compound	symmetry	method	result
Mg4MnNb3N8	R-3m	r2SCAN	states at the Fermi level per eV per atom of its element (Mn 3d) 0.91; states at the Fermi level per eV per atom of its element (Nb 4d) 0.84; states at the Fermi level per eV per atom of its element (N 2p) 0.22
Zr2Pd2Ga3	C2/m	r2SCAN	states at the Fermi level per eV per atom of its element (Zr 4d) 0.70; states at the Fermi level per eV per atom of its element (Pd 4d) 0.18; states at the Fermi level per eV per atom of its element (Ga 4s) 0.021; states at the Fermi level per eV per atom of its element (Ga 4p) 0.21
BaRu4Sn6	I-42m	r2SCAN	states at the Fermi level per eV per atom of its element (Ba 5d) 0.32; states at the Fermi level per eV per atom of its element (Ru 4d) 0.86; states at the Fermi level per eV per atom of its element (Sn 5s) 0.021; states at the Fermi level per eV per atom of its element (Sn 5p) 0.28
ordered Mg0.5Zn1.5Zr	P4/mmm	r2SCAN	states at the Fermi level per eV per atom of its element (Zr 4d) 1.25; states at the Fermi level per eV per atom of its element (Zn 3d) 0.015
Sr3Rh4Ga2	C2/m	r2SCAN	states at the Fermi level per eV per atom of its element (Sr 4d) 0.18; states at the Fermi level per eV per atom of its element (Rh 4d) 0.65; states at the Fermi level per eV per atom of its element (Ga 4s) 0.036; states at the Fermi level per eV per atom of its element (Ga 4p) 0.41
TiCrGaC	P-6m2	r2SCAN	states at the Fermi level per eV per atom of its element (Ti 3d) 0.50; states at the Fermi level per eV per atom of its element (Cr 3d) 0.37; states at the Fermi level per eV per atom of its element (Ga 4s) 0.015; states at the Fermi level per eV per atom of its element (Ga 4p) 0.10; states at the Fermi level per eV per atom of its element (C 2p) 0.030
Zr4NiPd	P4/mcc	r2SCAN	states at the Fermi level per eV per atom of its element (Zr 4d) 1.09; states at the Fermi level per eV per atom of its element (Ni 3d) 0.47; states at the Fermi level per eV per atom of its element (Pd 4d) 0.14
U3Co2Ge7	Cmmm	r2SCAN	states at the Fermi level per eV per atom of its element (U 6d) 0.21; states at the Fermi level per eV per atom of its element (U 5f) 0.81; states at the Fermi level per eV per atom of its element (Co 3d) 0.41; states at the Fermi level per eV per atom of its element (Ge 4s) 0.016; states at the Fermi level per eV per atom of its element (Ge 4p) 0.11
ordered BaAu3Sn0.5Si0.5	R-3m	r2SCAN	states at the Fermi level per eV per atom of its element (Ba 5d) 0.53; states at the Fermi level per eV per atom of its element (Au 5d) 0.074; states at the Fermi level per eV per atom of its element (Sn 5s) 0.064; states at the Fermi level per eV per atom of its element (Sn 5p) 0.42; states at the Fermi level per eV per atom of its element (Si 3p) 0.41
Ca2Mg5Ag5	Pmmm	r2SCAN	states at the Fermi level per eV per atom of its element (Ca 3d) 0.59; states at the Fermi level per eV per atom of its element (Ag 4d) 0.030
NiP4	P21/c	r2SCAN	states at the Fermi level per eV per atom of its element (Ni 3d) 0.83; states at the Fermi level per eV per atom of its element (P 3p) 0.25
ordered SrIn1.5Al0.5	P3m1	r2SCAN	states at the Fermi level per eV per atom of its element (Sr 4d) 0.12; states at the Fermi level per eV per atom of its element (In 5s) 0.011; states at the Fermi level per eV per atom of its element (In 5p) 0.066; states at the Fermi level per eV per atom of its element (Al 3p) 0.074
SrCuGaGe2	I-4m2	r2SCAN	states at the Fermi level per eV per atom of its element (Sr 4d) 0.12; states at the Fermi level per eV per atom of its element (Cu 3d) 0.070; states at the Fermi level per eV per atom of its element (Ga 4s) 0.085; states at the Fermi level per eV per atom of its element (Ga 4p) 0.082; states at the Fermi level per eV per atom of its element (Ge 4s) 0.027; states at the Fermi level per eV per atom of its element (Ge 4p) 0.19
La2AgGa	Fm-3m	r2SCAN	states at the Fermi level per eV per atom of its element (La 5d) 1.04; states at the Fermi level per eV per atom of its element (La 4f) 0.082; states at the Fermi level per eV per atom of its element (Ag 4d) 0.095; states at the Fermi level per eV per atom of its element (Ga 4s) 0.032; states at the Fermi level per eV per atom of its element (Ga 4p) 0.63
CeNiRhSi2	P4/nmm	r2SCAN	states at the Fermi level per eV per atom of its element (Ce 5d) 0.43; states at the Fermi level per eV per atom of its element (Ce 4f) 1.23; states at the Fermi level per eV per atom of its element (Ni 3d) 0.26; states at the Fermi level per eV per atom of its element (Rh 4d) 0.18; states at the Fermi level per eV per atom of its element (Si 3p) 0.18
V6Ga2N	I4/mmm	r2SCAN	states at the Fermi level per eV per atom of its element (V 3d) 0.78; states at the Fermi level per eV per atom of its element (Ga 4s) 0.011; states at the Fermi level per eV per atom of its element (Ga 4p) 0.14; states at the Fermi level per eV per atom of its element (N 2p) 0.10
BaSrPdSi3	Fmmm	r2SCAN	states at the Fermi level per eV per atom of its element (Ba 5d) 0.44; states at the Fermi level per eV per atom of its element (Sr 4d) 0.31; states at the Fermi level per eV per atom of its element (Pd 4d) 0.25; states at the Fermi level per eV per atom of its element (Si 3p) 0.43
Mn4CoNi3Ge4	Pm	r2SCAN	states at the Fermi level per eV per atom of its element (Mn 3d) 0.39; states at the Fermi level per eV per atom of its element (Co 3d) 0.58; states at the Fermi level per eV per atom of its element (Ni 3d) 0.37; states at the Fermi level per eV per atom of its element (Ge 4s) 0.027; states at the Fermi level per eV per atom of its element (Ge 4p) 0.24
Cu6CoO8	Fm-3m	r²SCAN+U	states at the Fermi level per eV per atom of its element (Cu 3d) 0.17; states at the Fermi level per eV per atom of its element (Co 3d) 0.017; states at the Fermi level per eV per atom of its element (O 2p) 0.29
Mn3CoP2	Pmc21	r2SCAN	states at the Fermi level per eV per atom of its element (Mn 3d) 0.11; states at the Fermi level per eV per atom of its element (Co 3d) 0.12; states at the Fermi level per eV per atom of its element (P 3p) 0.033
Fe2MnGe	F-43m	r2SCAN	states at the Fermi level per eV per atom of its element (Fe 3d) 0.56; states at the Fermi level per eV per atom of its element (Mn 3d) 0.59; states at the Fermi level per eV per atom of its element (Ge 4s) 0.050; states at the Fermi level per eV per atom of its element (Ge 4p) 0.25
Hf3GaC	Cmcm	r2SCAN	states at the Fermi level per eV per atom of its element (Hf 5d) 0.65; states at the Fermi level per eV per atom of its element (Ga 4s) 0.016; states at the Fermi level per eV per atom of its element (Ga 4p) 0.19; states at the Fermi level per eV per atom of its element (C 2p) 0.068
Tb2MgGe2	P4/mbm	r2SCAN	states at the Fermi level per eV per atom of its element (Tb 5d) 0.45; states at the Fermi level per eV per atom of its element (Ge 4s) 0.003; states at the Fermi level per eV per atom of its element (Ge 4p) 0.13
Y2MgIr5B2	P4/mbm	r2SCAN	states at the Fermi level per eV per atom of its element (Y 4d) 0.32; states at the Fermi level per eV per atom of its element (Ir 5d) 0.26; states at the Fermi level per eV per atom of its element (B 2p) 0.16
AgAu2Sn3	Pnma	r2SCAN	states at the Fermi level per eV per atom of its element (Ag 4d) 0.050; states at the Fermi level per eV per atom of its element (Au 5d) 0.089; states at the Fermi level per eV per atom of its element (Sn 5s) 0.075; states at the Fermi level per eV per atom of its element (Sn 5p) 0.42
Ba6Pt2Ag	R3	r2SCAN	states at the Fermi level per eV per atom of its element (Ba 5d) 0.84; states at the Fermi level per eV per atom of its element (Pt 5d) 0.071; states at the Fermi level per eV per atom of its element (Ag 4d) 0.016
CaYMgAl	P4mm	r2SCAN	states at the Fermi level per eV per atom of its element (Ca 3d) 0.51; states at the Fermi level per eV per atom of its element (Y 4d) 1.16; states at the Fermi level per eV per atom of its element (Al 3p) 0.44
Ta4Nb3Re	P4/mmm	r2SCAN	states at the Fermi level per eV per atom of its element (Ta 5d) 0.81; states at the Fermi level per eV per atom of its element (Nb 4d) 1.04; states at the Fermi level per eV per atom of its element (Re 5d) 0.32
TmRu4B4	I41/acd	r2SCAN	states at the Fermi level per eV per atom of its element (Tm 5d) 0.58; states at the Fermi level per eV per atom of its element (Ru 4d) 1.26; states at the Fermi level per eV per atom of its element (B 2p) 0.22
Sr9In3N2	P-3m1	r2SCAN	states at the Fermi level per eV per atom of its element (Sr 4d) 0.086; states at the Fermi level per eV per atom of its element (In 5s) 0.003; states at the Fermi level per eV per atom of its element (In 5p) 0.26; states at the Fermi level per eV per atom of its element (N 2p) 0.012
CaMnIn4S8	R3m	r2SCAN	states at the Fermi level per eV per atom of its element (Ca 3d) 0.002; states at the Fermi level per eV per atom of its element (Mn 3d) 0.032; states at the Fermi level per eV per atom of its element (In 5s) 0.00; states at the Fermi level per eV per atom of its element (In 5p) 0.00; states at the Fermi level per eV per atom of its element (S 3p) 0.008
Mn5B2As	I4/mcm	r2SCAN	states at the Fermi level per eV per atom of its element (Mn 3d) 0.81; states at the Fermi level per eV per atom of its element (B 2p) 0.11; states at the Fermi level per eV per atom of its element (As 4s) 0.016; states at the Fermi level per eV per atom of its element (As 4p) 0.25